With r2SCAN+rVV10, we obtain for thallium nickel telluride (TlNi₂Te₂) (I4/mmm, tetragonal) a conventional cell volume of 226.1 Å³ and a number of formula units Z of 2.